Simulation summary

Q: What does r²SCAN+rVV10 give for Tl2Cr3Te6 (C2/m) (remark: the magnetic order is undecided)?
A: The net moment is 8.5 μB per formula unit.

Q: What does r²SCAN+rVV10 give for Y2CoSe2F4 (P-3m1)?
A: The total spin moment per formula unit is 0.00 μB.

Task: estimate the r²SCAN+rVV10 result for K2Li2Th3P4 (R-3m).
Answer: magnetic moment per formula unit 0.00 μB

Q: What does r²SCAN+U give for orthorhombic Mg$_{2}$NiO$_{3}$ (Immm)?
A: The total spin moment is 0.00 μB per formula unit.

Task: estimate the DFT (r2SCAN) result for chalcopyrite magnesium silicon nitride.
Answer: total magnetic moment 0.00 μB/formula unit

Task: estimate the vdW-DF result for monoclinic MnFeNi (Cm).
Answer: net magnetic moment 0.00 μB/formula unit

Q: What does hybrid DFT (HSE06) give for monoclinic Ge$_{2}$B$_{2}$O$_{5}$ (C2/c)?
A: The magnetic moment is 0.00 μB per formula unit.

Task: estimate the BEEF-vdW result for trigonal Sr$_{2}$CoZnO$_{2}$S$_{2}$ (P3m1) (remark: other calculations of this phase find no net moment).
Answer: total magnetic moment per formula unit 3.00 μB

Q: What does r²SCAN+rVV10 give for rhombohedral Mn$_{2}$SeBr$_{2}$ (R-3m)?
A: The net moment is 0.00 μB/formula unit.

Task: estimate the DFT (r2SCAN) result for rhombohedral CaZrSe$_{2}$ (R-3m).
Answer: magnetic moment 0.00 μB/formula unit

Q: What does r²SCAN+rVV10 give for rhombohedral Sr$_{2}$SbI (R-3m)?
A: The net moment per formula unit is 0.00 μB.

Q: What does DFT-PBE give for rock-salt yttrium monoarsenide (Fm-3m)?
A: The total magnetic moment is 0.00 μB per formula unit.

Task: estimate the DFT (r2SCAN) result for Co6Si2B (P-62m).
Answer: total spin moment 0.00 μB/formula unit

Q: What does DFT (r2SCAN) give for cubic potassium tin tribromide (P2$_{1}$3)?
A: The magnetic moment per formula unit is 0.00 μB.

Q: What does DFT-PBEsol give for tetragonal SrFeAlSe$_{4}$ (P4/nbm) (remark: another spin order may be lower)?
A: The net moment is 4.74 μB/formula unit.

Q: What does r²SCAN+rVV10 give for hexagonal molybdenum diphosphide (P6$_{3}$/mmc)?
A: The magnetic moment is 0.00 μB per formula unit.

Task: estimate the DFT (r2SCAN) result for Y2MnFeGe2C (Cm).
Answer: magnetic moment 0.9 μB per formula unit

Q: What does TM give for tetragonal FeCo$_{3}$Ga$_{2}$ (P4/mmm)?
A: The total magnetic moment per formula unit is 5.20 μB.

Task: estimate the DFT-PBEsol result for hexagonal PdRuSi (P-62m).
Answer: net magnetic moment 0.24 μB per formula unit

Q: What does DFT (r2SCAN) give for orthorhombic Cu(AsF$_{6}$)F (Imma)?
A: The net moment per formula unit is 0.00 μB.

Q: What does DFT-PBE give for RuIn3 (P42/mnm)?
A: The net magnetic moment is 0.00 μB per formula unit.

Q: What does r²SCAN+U give for orthorhombic AgCu$_{4}$F$_{7}$ (Imm2)?
A: The magnetic moment is 0.00 μB per formula unit.

Task: estimate the r²SCANh result for Cu8Ga7MoO16 (P1) (remark: the magnetic order is undecided).
Answer: total spin moment per formula unit 2.83 μB

Q: What does DFT (r2SCAN) give for cubic neodymium pyrosilicate (Fd-3m) (remark: 4f moments left out)?
A: The total spin moment per formula unit is 0.00 μB.